Q: What does r2SCAN with HSE06 band edges give for Li on Zn's site in NaZnP in P4/nmm (in the growth that favours it most)?
A: The ΔEf(q = 0) with the Fermi energy at the VBM is 0.23 eV and the ΔEf(q = -1) with the Fermi energy at the VBM is 0.26 eV.

Q: What does r2SCAN+rVV10 with HSE06 band edges give for S incorporated on the O sublattice in αII-vanadyl phosphate (2c site at fractional coordinates (0.25, 0.25, 0.75), growth optimized for forming this defect)?
A: The ΔEf(q = +4) with the Fermi energy at the VBM is -2.47 eV, the ΔEf(q = +2) with the Fermi energy at the VBM is 0.42 eV, the ΔEf(q = +1) with the Fermi energy at the VBM is 1.43 eV and the ΔEf(q = 0) with the Fermi energy at the VBM is 2.44 eV.

Task: estimate the r2SCAN with HSE06 band edges result for the Hg vacancy in aktashite (Cu6Hg3As4S12) (defect formation energy minimized over growth conditions).
Answer: ΔEf(q = 0) with the Fermi energy at the VBM 1.16 eV, ΔEf(q = -1) with the Fermi energy at the VBM 1.20 eV and ΔEf(q = -2) with the Fermi energy at the VBM 1.36 eV

Task: estimate the r2SCAN+rVV10 with HSE06 band edges result for As incorporated on the Si sublattice in orthorhombic silicon diselenide (defect formation energy minimized over growth conditions).
Answer: ΔEf(q = +1) with the Fermi energy at the VBM 0.28 eV, ΔEf(q = 0) with the Fermi energy at the VBM 0.98 eV and ΔEf(q = -1) with the Fermi energy at the VBM 2.46 eV

Q: What does r2SCAN+rVV10 with HSE06 band edges give for Se vacancy in HgZnSe2 in I-42d (in the growth that favours it most)?
A: The ΔEf(q = +2) with the Fermi energy at the VBM is 0.47 eV, the ΔEf(q = 0) with the Fermi energy at the VBM is 1.46 eV, the ΔEf(q = -1) with the Fermi energy at the VBM is 2.99 eV and the ΔEf(q = -2) with the Fermi energy at the VBM is 4.13 eV.

Task: estimate the r2SCAN with HSE06 band edges result for the Be vacancy in barylite-1O (BaBe2Si2O7) (defect formation energy minimized over growth conditions) (remark: further charges may be stable).
Answer: ΔEf(q = +3) with the Fermi energy at the VBM 1.69 eV, ΔEf(q = +2) with the Fermi energy at the VBM 2.10 eV, ΔEf(q = +1) with the Fermi energy at the VBM 3.21 eV, ΔEf(q = 0) with the Fermi energy at the VBM 4.22 eV, ΔEf(q = -1) with the Fermi energy at the VBM 6.34 eV and ΔEf(q = -2) with the Fermi energy at the VBM 8.59 eV

Q: What does r2SCAN with HSE06 band edges give for La incorporated on the Hg sublattice in stannite Cu2HgGeS4 (defect formation energy minimized over growth conditions)?
A: The ΔEf(q = +1) with the Fermi energy at the VBM is 0.94 eV, the ΔEf(q = 0) with the Fermi energy at the VBM is 2.02 eV and the ΔEf(q = -1) with the Fermi energy at the VBM is 3.70 eV.

Task: estimate the r2SCAN with HSE06 band edges result for Cl incorporated on the O sublattice in In2Ge2O7 (indium germanate) in Fd-3m (48f site at (0.42, 0.12, 0.12), most favorable growth conditions for the defect) (remark: further charges may be stable).
Answer: ΔEf(q = 0) with the Fermi energy at the VBM 3.28 eV

Q: What does r2SCAN with HSE06 band edges give for Tm incorporated on the In sublattice in ordered CuInSe1.5S0.5 in C2 (defect formation energy minimized over growth conditions)?
A: The ΔEf(q = 0) with the Fermi energy at the VBM is 1.23 eV.

Q: What does r2SCAN with HSE06 band edges give for a Ni interstitial defect in silicon-I (defect formation energy minimized over growth conditions) (remark: further charges may be stable)?
A: The ΔEf(q = +3) with the Fermi energy at the VBM is 2.77 eV, the ΔEf(q = +2) with the Fermi energy at the VBM is 2.03 eV, the ΔEf(q = 0) with the Fermi energy at the VBM is 1.91 eV and the ΔEf(q = -1) with the Fermi energy at the VBM is 3.42 eV.

Task: estimate the r2SCAN+rVV10 with HSE06 band edges result for Br incorporated on the S sublattice in HfS3 (hafnium trisulfide) in P2_1/m (Wyckoff position 2e (0.74, 0.25, 0.45), at the chemical potential limit most favorable to the defect) (remark: further charges may be stable).
Answer: ΔEf(q = +1) with the Fermi energy at the VBM 0.36 eV and ΔEf(q = 0) with the Fermi energy at the VBM 2.23 eV

Q: What does r2SCAN with HSE06 band edges give for the Si vacancy in MgSiAsP in Cc (defect formation energy minimized over growth conditions) (remark: further charges may be stable)?
A: The ΔEf(q = -3) with the Fermi energy at the VBM is 8.09 eV and the ΔEf(q = -4) with the Fermi energy at the VBM is 10.15 eV.

Task: estimate the r2SCAN+rVV10 with HSE06 band edges result for the Sc self-interstitial in ScSbTe3 in Pnma (defect formation energy minimized over growth conditions).
Answer: ΔEf(q = +3) with the Fermi energy at the VBM 0.59 eV and ΔEf(q = +2) with the Fermi energy at the VBM 1.18 eV

Task: estimate the r2SCAN with HSE06 band edges result for Li incorporated on the Zn sublattice in Zn4B6O13 in I-43m (defect formation energy minimized over growth conditions) (remark: further charges may be stable).
Answer: ΔEf(q = 0) with the Fermi energy at the VBM 1.36 eV and ΔEf(q = -1) with the Fermi energy at the VBM 2.97 eV

Task: estimate the r2SCAN with HSE06 band edges result for In on Zn's site in ZnRhF5 in C2/c (in the growth that favours it most) (remark: further charges may be stable).
Answer: ΔEf(q = +1) with the Fermi energy at the VBM -1.46 eV and ΔEf(q = 0) with the Fermi energy at the VBM 0.53 eV

Q: What does r2SCAN with HSE06 band edges give for Li incorporated on the Zn sublattice in ordered ZnGe0.5Si0.5N2 in I-4 (2c site (0, 0.5, 0.25), in equilibrium with the host's decomposition products) (remark: further charges may be stable)?
A: The ΔEf(q = 0) with the Fermi energy at the VBM is 2.15 eV and the ΔEf(q = -1) with the Fermi energy at the VBM is 2.88 eV.

Q: What does r2SCAN with HSE06 band edges give for Al vacancy in In2AlN3 in Cmc21 (in equilibrium with the phases into which the crystal would decompose) (remark: further charges may be stable)?
A: The ΔEf(q = +3) with the Fermi energy at the VBM is 1.95 eV, the ΔEf(q = +2) with the Fermi energy at the VBM is 3.06 eV, the ΔEf(q = +1) with the Fermi energy at the VBM is 4.56 eV, the ΔEf(q = -1) with the Fermi energy at the VBM is 8.50 eV, the ΔEf(q = -2) with the Fermi energy at the VBM is 10.56 eV and the ΔEf(q = -3) with the Fermi energy at the VBM is 13.08 eV.

Q: What does r2SCAN with HSE06 band edges give for Pr incorporated on the Hg sublattice in SrHg2O2Cl2 in P2_1/c (defect on 4e at 0.4, 0.67, 0.37, at the chemical potentials of the phases the host would decompose to) (remark: further charges may be stable)?
A: The ΔEf(q = +1) with the Fermi energy at the VBM is -1.38 eV and the ΔEf(q = -1) with the Fermi energy at the VBM is 4.41 eV.

Q: What does r2SCAN+rVV10 with HSE06 band edges give for Ga incorporated on the Ge sublattice in GeS2 (germanium disulfide) in P4_2/nmc (defect formation energy minimized over growth conditions) (remark: further charges may be stable)?
A: The ΔEf(q = +1) with the Fermi energy at the VBM is 0.79 eV, the ΔEf(q = 0) with the Fermi energy at the VBM is 0.62 eV and the ΔEf(q = -1) with the Fermi energy at the VBM is 1.41 eV.

Q: What does r2SCAN with HSE06 band edges give for interstitial H in TbHo3S6 in P21/m (in the growth that favours it most)?
A: The ΔEf(q = +1) with the Fermi energy at the VBM is 0.20 eV and the ΔEf(q = -1) with the Fermi energy at the VBM is 3.27 eV.

Task: estimate the r2SCAN+rVV10 with HSE06 band edges result for Li incorporated on the Ca sublattice in ordered Sr0.5Ca0.5Se in P4/nmm (defect formation energy minimized over growth conditions) (remark: further charges may be stable).
Answer: ΔEf(q = +2) with the Fermi energy at the VBM 1.46 eV, ΔEf(q = +1) with the Fermi energy at the VBM 1.40 eV, ΔEf(q = 0) with the Fermi energy at the VBM 1.17 eV and ΔEf(q = -1) with the Fermi energy at the VBM 1.65 eV

Task: estimate the r2SCAN with HSE06 band edges result for the O vacancy in ScVO2(SeO3)2 in P2_1/c (Wyckoff position 4e (0.5, 0.57, 0.97), at the chemical potential limit most favorable to the defect).
Answer: ΔEf(q = +2) with the Fermi energy at the VBM -1.31 eV, ΔEf(q = +1) with the Fermi energy at the VBM 0.21 eV, ΔEf(q = 0) with the Fermi energy at the VBM 2.54 eV, ΔEf(q = -1) with the Fermi energy at the VBM 5.20 eV and ΔEf(q = -2) with the Fermi energy at the VBM 8.75 eV

Task: estimate the r2SCAN with HSE06 band edges result for Al on Si's site in olivine-type Mg2SiS4 in Pnma (in the growth that favours it most) (remark: further charges may be stable).
Answer: ΔEf(q = +2) with the Fermi energy at the VBM 1.19 eV, ΔEf(q = +1) with the Fermi energy at the VBM 1.16 eV, ΔEf(q = 0) with the Fermi energy at the VBM 1.10 eV and ΔEf(q = -1) with the Fermi energy at the VBM 1.80 eV

Task: estimate the r2SCAN+rVV10 with HSE06 band edges result for F on Se's site in Sr4Se3S in R-3m (site 6c at 0 0 0.25, in the growth that favours it most) (remark: further charges may be stable).
Answer: ΔEf(q = +1) with the Fermi energy at the VBM -1.65 eV and ΔEf(q = -1) with the Fermi energy at the VBM 4.73 eV

Task: estimate the r2SCAN with HSE06 band edges result for the C vacancy in 4H-silicon carbide (2a position (0, 0, 0.19), optimal growth conditions for forming this defect).
Answer: ΔEf(q = +2) with the Fermi energy at the VBM 0.74 eV, ΔEf(q = +1) with the Fermi energy at the VBM 2.42 eV, ΔEf(q = 0) with the Fermi energy at the VBM 4.35 eV, ΔEf(q = -1) with the Fermi energy at the VBM 7.14 eV and ΔEf(q = -2) with the Fermi energy at the VBM 9.95 eV

Task: estimate the r2SCAN+rVV10 with HSE06 band edges result for a H interstitial defect in Te2SeO7 in Pmn2_1 (μi fixed by the host's decomposition phases) (remark: further charges may be stable).
Answer: ΔEf(q = +1) with the Fermi energy at the VBM -0.88 eV and ΔEf(q = -1) with the Fermi energy at the VBM 3.02 eV

Task: estimate the r2SCAN+rVV10 with HSE06 band edges result for the Cd vacancy in stannite Cu2CdSnTe4 (defect formation energy minimized over growth conditions) (remark: further charges may be stable).
Answer: ΔEf(q = 0) with the Fermi energy at the VBM 1.33 eV, ΔEf(q = -1) with the Fermi energy at the VBM 1.37 eV and ΔEf(q = -2) with the Fermi energy at the VBM 1.51 eV

Q: What does r2SCAN+rVV10 with HSE06 band edges give for the Se self-interstitial in 1T-hafnium diselenide in P-3m1 (defect formation energy minimized over growth conditions)?
A: The ΔEf(q = +2) with the Fermi energy at the VBM is 1.87 eV, the ΔEf(q = +1) with the Fermi energy at the VBM is 1.97 eV and the ΔEf(q = 0) with the Fermi energy at the VBM is 1.84 eV.

Task: estimate the r2SCAN with HSE06 band edges result for a Se-on-O antisite defect in BiCuOSe (bismuth copper oxyselenide) in P4/nmm (defect formation energy minimized over growth conditions).
Answer: ΔEf(q = 0) with the Fermi energy at the VBM 2.46 eV

Q: What does r2SCAN with HSE06 band edges give for F incorporated on the O sublattice in Au2O3 (gold(III) oxide) in Fdd2 (Wyckoff position 8a at (0, 0, 0.06), chemical potentials set by the host's decomposition phases)?
A: The ΔEf(q = +1) with the Fermi energy at the VBM is -0.82 eV, the ΔEf(q = 0) with the Fermi energy at the VBM is 0.70 eV and the ΔEf(q = -1) with the Fermi energy at the VBM is 2.76 eV.

Q: What does r2SCAN with HSE06 band edges give for As incorporated on the Se sublattice in LiGeSe2 in P-1 (most favourable growth environment for this defect, position 2i, (x, y, z) = (0.29, 0.78, 0.4)) (remark: further charges may be stable)?
A: The ΔEf(q = 0) with the Fermi energy at the VBM is 0.98 eV and the ΔEf(q = -1) with the Fermi energy at the VBM is 1.89 eV.

Q: What does r2SCAN with HSE06 band edges give for Zr on Sc's site in Sc2Se2S in C2/m (site 4g at 0 0.34 0, in the growth that favours it most)?
A: The ΔEf(q = +1) with the Fermi energy at the VBM is -1.13 eV and the ΔEf(q = 0) with the Fermi energy at the VBM is 0.38 eV.